1. YCu2S3 (space group C2/m, no. 12): r2SCAN absorptive part of the interband relative permittivity at 0.5 eV 23, absorptive part of the interband relative permittivity at 0.75 eV 7.6, absorptive part of the interband relative permittivity at 1 eV 2.8, absorptive part of the interband relative permittivity at 1.25 eV 2.1, absorptive part of the interband relative permittivity at 1.5 eV 2.2, absorptive part of the interband relative permittivity at 2 eV 1.2
2. CsYbAlTe3 (space group Cmcm, no. 63): r²SCAN+rVV10 absorptive part of the interband relative permittivity at 0.5 eV 1.9, absorptive part of the interband relative permittivity at 0.75 eV 1.5, absorptive part of the interband relative permittivity at 1 eV 0.78, absorptive part of the interband relative permittivity at 1.25 eV 1.5, absorptive part of the interband relative permittivity at 1.5 eV 1.5, absorptive part of the interband relative permittivity at 2 eV 1.1
3. TaNb2Zn (space group P4/mmm, no. 123): r2SCAN absorptive part of the interband relative permittivity at 3 eV 19, absorptive part of the interband relative permittivity at 5 eV 12
4. Ti6SnSb (space group Pm-3, no. 200): r2SCAN absorptive part of the interband relative permittivity at 3 eV 13, absorptive part of the interband relative permittivity at 5 eV 7.0